Simulation summary

Li2PbVCl6 (R3)
functional: r2SCAN+U
mean electron mass: 2.10 m_e

KGaGeO4 (P31c)
functional: r2SCAN
mean electron mass: 0.42 m_e

HgZnS$_{2}$ (P3m1), at 2 GPa
functional: SCAN
mean electron mass: 0.10 m_e

C$_{10}$H$_{12}$BrNO$_{3}$S (P2$_{1}$)
functional: r2SCAN+rVV10
mean electron mass: 13.00 m_e

YCd2AsO6 (R3)
functional: PBEsol
mean electron mass: 0.28 m_e

arsenic triselenide (C2/m), at 3 GPa
functional: HSE06+D3
mean electron mass: 0.15 m_e
observed: As2Se3 (phase not stated) at ambient pressure: electron mass = 0.36 m_e

HfAu$_{2}$BaTe$_{4}$ (I222)
functional: PBEsol
remark: doubtful
mean electron mass: 0.68 m_e

Al$_{2}$GaIn$_{3}$Sb$_{6}$ (P-4m2)
functional: r2SCAN
mean electron mass: 0.04 m_e

Ti4IrRh3Sb4 (P-43m)
functional: r2SCAN
mean electron mass: 0.66 m_e

EuAsO$_{2}$Br (P2$_{1}$/m)
functional: r2SCAN
mean electron mass: 0.94 m_e

PuSc$_{2}$K$_{2}$S$_{6}$ (C2/m)
functional: r2SCAN+rVV10
mean electron mass: 7.80 m_e

NaPmTe2 (R-3m)
functional: r2SCAN+rVV10
mean electron mass: 0.44 m_e

Rb$_{5}$SiO$_{5}$H (C2/m)
functional: r2SCAN
mean electron mass: 0.48 m_e

beryllium telluride (P-3m1)
functional: rev-vdW-DF2
remark: doubtful
mean electron mass: 0.36 m_e

Mg4GeSe2S3 (Cm)
functional: PBEsol
mean electron mass: 0.14 m_e

SrZnOTe (P63mc)
functional: r2SCAN
mean electron mass: 0.22 m_e

Ge3SnTe4 (R-3m)
functional: BEEF-vdW
remark: doubtful: the gap is so narrow that the bands may be inverted
mean electron mass: 0.05 m_e

C2H4BrN3 (P21/c)
functional: r2SCAN+rVV10
mean electron mass: 7.30 m_e

Zr$_{2}$HfS$_{4}$Se$_{2}$ (Cm)
functional: rVV10
remark: doubtful
mean electron mass: 0.63 m_e

Ca2In4SO7 (R3m)
functional: PBEsol
mean electron mass: 0.27 m_e

zirconium germanate (Cmmm)
functional: mBJ
mean electron mass: 0.51 m_e

Si$_{3}$C$_{4}$ (C2/m), on the lattice of Ge3C4
functional: r2SCAN
mean electron mass: 0.44 m_e

Ga$_{2}$Y$_{2}$Sc$_{3}$N$_{7}$ (R3m), +1.2% biaxial strain in the (0001) plane
functional: r2SCAN
mean electron mass: 0.41 m_e

Ga$_{2}$SrSe$_{2}$Te$_{2}$ (Cccm)
functional: r2SCAN+SOC
mean electron mass: 0.34 m_e

Pb$_{2}$Cd$_{2}$SSe$_{3}$ (P3m1)
functional: PBEsol
mean electron mass: 0.26 m_e

ZnMg$_{2}$BN$_{3}$ (P6$_{3}$/mmc), -1.5% biaxial strain in the (0001) plane
functional: GLLB-SC
mean electron mass: 0.26 m_e

PbSnBaTe$_{3}$ (C2/m)
functional: BLYP
mean electron mass: 0.19 m_e

TaLaSr$_{2}$N$_{4}$ (Pmn2$_{1}$)
functional: r2SCAN
mean electron mass: 1.00 m_e

Y$_{2}$WO$_{10}$Te$_{2}$ (C2/c)
functional: r2SCAN
mean electron mass: 8.00 m_e

Bi$_{3}$Sr$_{4}$Li$_{4}$Sb (I4mm)
functional: BLYP+D3(BJ)
remark: doubtful
mean electron mass: 0.50 m_e

BeSe (P63/mmc)
functional: r2SCAN
mean electron mass: 0.38 m_e

TlMgPuO6 (P42nm)
functional: r2SCAN
mean electron mass: 1.70 m_e